Calculated properties

r2SCAN+rVV10 gives RbGaSn2S6 (space group P1) a total spin moment per formula unit of 0.00 μB. r2SCAN+rVV10 gives VSI (space group No. 62) a total magnetic moment of 2.00 μB per formula unit. AM05 gives Fe2CoGa intermetallic (space group No. 216) a total spin moment per formula unit of 4.99 μB. r2SCANh gives Mg24Al15SbN32 (space group P1) a total spin moment per formula unit of 0.00 μB. r2SCAN meta-GGA gives Hf3GeO8 (space group No. 3) a total magnetic moment per formula unit of 0.00 μB. r2SCAN meta-GGA predicts that the silver tungsten oxide Ag4WO5 (space group No. 90) has a total spin moment of 0.00 μB/formula unit. r2SCAN meta-GGA predicts that PaNiRh2 (space group P4/mmm) has a magnetic moment of 0.33 μB per formula unit. r2SCAN+rVV10 predicts that H2SeO3 (space group No. 2) has a net moment of 0.00 μB/formula unit. r2SCAN meta-GGA predicts that dibarium trisilicate (space group No. 14) has a total magnetic moment of 0.00 μB/formula unit. r2SCAN meta-GGA predicts that the lanthanum thorium phosphide LaThP2 (space group No. 166) has a magnetic moment of 0.00 μB/formula unit. r2SCAN+rVV10 gives the barium calcium manganese selenide BaCaMnSe3 (space group No. 63) a total magnetic moment of 0.00 μB/formula unit. r2SCAN+U+rVV10 gives the zinc iron indium oxide ZnFeInO4 (space group No. 156) a magnetic moment of 0.00 μB per formula unit.